First-principles data

Q: What does HSE06 give for Cs2LiRhH6 [P-3m1]?
A: The calculated smallest direct gap is 4.67 eV and the bandgap calculated with spin–orbit coupling (SOC) is 4.55 eV.

Q: What does HSE06 give for LaNiCl (lanthanum nickel chloride) [P-3m1, No. 164]?
A: The calculated smallest direct gap is 0.69 eV.

Task: estimate the HSE06 result for Ca2BiNiO6 (calcium bismuth nickel oxide) [P21/m, No. 11].
Answer: calculated smallest direct gap 0.69 eV

Q: What does HSE06 give for Co3(C4O4)2(OH)2 [C2/m]?
A: The calculated smallest direct gap is 3.26 eV.